First-principles data

VNiGa in P63/mmc, No. 194 by r²SCAN -> mean atomic volume 12.8 Å³/atom
Zr3As2O3 in Cmcm, No. 63 by PBEsol -> mean atomic volume 17.8 Å³/atom
BaCeAg2Br8 in P-1, No. 2 by r2SCAN+rVV10 -> mean atomic volume 32.6 Å³/atom
TaMo3 in Immm, No. 71 by PBEsol -> mean atomic volume 15.8 Å³/atom
MgZr2Ni2 in P4/mbm, No. 127 by r²SCAN -> mean atomic volume 17.1 Å³/atom
Ca2PbS3 in P-3m1, No. 164 by MS1 -> mean atomic volume 24.8 Å³/atom
Tl2PaTe3 in C2/m, No. 12 by r2SCAN+rVV10 -> mean atomic volume 36.2 Å³/atom
Hf6CdBi2 in P-62m, No. 189 by PBEsol -> mean atomic volume 22.1 Å³/atom